DFT results

When Pd8AgGe2 (space group Immm) is calculated with r2SCAN, the interband ε2 (0.5 eV) is 84, the interband ε2 (0.75 eV) is 52, the interband ε2 (1 eV) is 39, the interband ε2 (1.25 eV) is 35, the interband ε2 (1.5 eV) is 29 and the interband ε2 (2 eV) is 19.